Calculated properties

crystal	symmetry	case	theory	result
TaN (10-10) [P-6m2] on top of rhombohedral LaCuO<sub>2</sub> (01-12), fit 2	-	-	r²SCAN+rVV10	shortest distance across 2.09 Å; interface dipole 1.47 eV
TbErNCl<sub>3</sub>	C2/m	-	r²SCAN+rVV10	electron density of states mass 1.5 m_e; effective density of conduction states at 300 K 4.8e+19 per cm³; distance to the next conduction band 1.46 eV; hole mass 2.3 m_e; hole density of states mass 7.9 m_e; effective density of valence states at 300 K 5.6e+20 per cm³
Ti<sub>4</sub>MnRh	P4/mmm	-	r2SCAN meta-GGA	permittivity at 633 nm (ε1) 0.46; permittivity at 633 nm (ε2) 29
Al<sub>2</sub>Se<sub>2</sub>S	I4<sub>1</sub>md	-	r²SCAN+rVV10	formation energy -1.02 eV per atom
SnSi<sub>3</sub>CGe<sub>3</sub>	Pmm2	-	HSE06 hybrid DFT	lowest optical phonon at the zone centre (negative if imaginary) 98.81 cm⁻¹
Mg<sub>3</sub>Ni<sub>2</sub>Sn<sub>2</sub>	R-3m	-	r2SCAN meta-GGA	interband ε2 (3 eV) 15; interband ε2 (5 eV) 7.0
Sr<sub>2</sub>CaTi<sub>3</sub>O<sub>9</sub>	Fmm2	-	r2SCAN meta-GGA	energy above hull 13 meV/atom; cohesive energy 6.46 eV/atom; density 4.77 g/cm³
SrTeS3	P21/m	-	HSE06 hybrid DFT	calculated least direct gap 0.97 eV; calculated band gap with spin-orbit coupling 0.91 eV; calculated least direct gap with spin-orbit coupling 0.91 eV
Ba<sub>16</sub>MnHf<sub>7</sub>O<sub>32</sub>	P4/mmm	-	PBE0	formation energy -3.14 eV per atom
MoSi2-type Au<sub>2</sub>Al	-	[110] axis strained uniaxially by -0.8%	HSE06 hybrid DFT	lowest optical phonon at the zone centre (negative if imaginary) 83.25 cm⁻¹
monoclinic SrNb<sub>2</sub>O<sub>6</sub>	-	substitutional N impurity at the O site, lattice site 4e (0.45, 0.64, 0.71), growth environment where the defect forms most readily	r²SCAN with HSE06 band edges	formation energy with Fermi level at valence band top (charge +3) -3.38 eV; formation energy with Fermi level at valence band top (charge 0) 2.67 eV; formation energy with Fermi level at valence band top (charge -1) 4.58 eV
GaCrSnO<sub>6</sub>	P4<sub>2</sub>nm	calculated at 300 K	r²SCAN+U	lattice thermal conductivity (a) 6.0 W/(m K); lattice thermal conductivity (b) 6.0 W/(m K); lattice thermal conductivity (c) 6.5 W/(m K)
Sc<sub>4</sub>GeAs<sub>2</sub>S	P2/m	-	r2SCAN meta-GGA	electrons per atom (filled shells, As 4s) 1.6; band centre from the Fermi level (filled shells, As 4s) -10.92 eV; electrons per atom (filled shells, As 4p) 4.1; band centre from the Fermi level (filled shells, As 4p) -2.77 eV; electrons per atom (filled shells, S 3p) 4.8; band centre from the Fermi level (filled shells, S 3p) -4.62 eV
FrTl<sub>2</sub>NbSe<sub>3</sub>S	Cm	-	DFT (PBEsol)	formation energy -0.73 eV per atom
Nb<sub>8</sub>Pt	Fmmm	-	HSE06 hybrid DFT	calculated band gap 0.00 eV
Nb<sub>5</sub>C<sub>2</sub>	C2/c	-	r2SCAN meta-GGA	density 7.83 g/cm³; energy above competing phases 89 meV/atom; cohesive energy 7.19 eV/atom; states at Fermi level 0.55 per eV per atom
AgScSe<sub>2</sub>	R3m	-	r2SCAN meta-GGA	bulk modulus 63 GPa
Tl5In3C6	Pm	-	PET-MAD-S 1.6 (machine-learned potential)	formation energy 1.27 eV per atom
C<sub>10</sub>H<sub>20</sub>MoN<sub>2</sub>O<sub>2</sub>	P-1	-	r²SCAN+rVV10	calculated band gap 2.40 eV
CeMnSi2	Cmcm	(010) surface, ending in Si over Ce	r2SCAN meta-GGA	moment within spheres of topmost atoms (Ce) 0.70 μB; moment within spheres of topmost atoms (Mn) 3.48 μB
SrPdCuSb2	P4/nmm	-	r2SCAN meta-GGA	plasma frequency 4.02 eV; rms Fermi velocity 5.91 ×10⁵ m/s; resistivity times mean free path 19.4 ×10⁻¹⁶ Ω m²; lowest plasma frequency 3.44 eV; highest plasma frequency 4.29 eV; resistivity times mean free path along best axis 17.4 ×10⁻¹⁶ Ω m²
D019 Ni<sub>3</sub>In	-	at 12 gigapascals	r2SCAN meta-GGA	change in volume -5.925 %
TiPdZn<sub>6</sub>	Amm2	-	r2SCAN meta-GGA	magnetic moment 0.00 μB per atom
NaCN<sub>4</sub>H<sub>3</sub>O	Pmma	sheet, 2-layer slab	PBEsol+D3(BJ)	surface ionization energy 6.58 eV